* monoclinic ordered GaSe0.5S0.5 (space group Cm): r2SCAN+D3(BJ) mean distance from the Ga site to its 4 nearest neighbours 2.419 Å